Simulation summary

* CaSc4Ga5 in P4/mmm: r2SCAN energy above hull (E_hull) 56 meV atom⁻¹, cohesive energy per atom 3.84 eV per atom, D(E_F) 0.52 per eV per atom, band-structure Sommerfeld coefficient γ_band 12.2 mJ/(mol K²), density 4.81 g/cc
* Ru₂AlGe in P4/mmm: r2SCAN energy above hull (E_hull) 15 meV atom⁻¹, cohesive energy per atom 5.52 eV per atom, D(E_F) 0.48 per eV per atom, band-structure Sommerfeld coefficient γ_band 4.52 mJ/(mol K²), density 9.38 g/cc
* Hf₃MnPt₁₂ in P4/mmm: r2SCAN energy above hull (E_hull) 0.0 meV atom⁻¹, cohesive energy per atom 6.66 eV per atom, D(E_F) 0.43 per eV per atom, band-structure Sommerfeld coefficient γ_band 16.0 mJ/(mol K²), density 19.23 g/cc, formation energy per atom including spin-orbit coupling -0.974 eV per atom
* Ti₄Ru₅Ge in P4/mmm: r2SCAN energy above hull (E_hull) 67 meV atom⁻¹, cohesive energy per atom 6.15 eV per atom, D(E_F) 0.16 per eV per atom, band-structure Sommerfeld coefficient γ_band 3.8 mJ/(mol K²), density 8.99 g/cc